Calculated properties

[r²SCAN with HSE06 band edges] ordered In0.25Ga0.75N (Cm, #8), V_In center (remark: further charges may be stable): transition level above valence band (-1/-2) = 1.80 eV, transition level below conduction band (-1/-2) = 0.39 eV
[r²SCAN with HSE06 band edges] Be2GeSiAs4 (I-4, #82), Sb_Ge center: transition level above valence band (+1/0) = 1.20 eV, transition level below conduction band (+1/0) = 0.05 eV